Calculated properties

Crystal; Symmetry; Functional; Electron–phonon coupling constant λ; Relative contribution of the three lowest phonon branches to λ [%]; Superconducting transition temperature neglecting 4f magnetic moments [K]; Anisotropic-gap critical temperature with the 4f electrons treated as non-magnetic [K]; McMillan superconducting critical temperature in the absence of 4f moments [K]; Superconducting transition temperature from the Allen–Dynes equation without 4f moments [K]
Tb4CoCd; F-43m; r2SCAN; 0.50; 11; 0.64; 0.64; 0.73; 0.74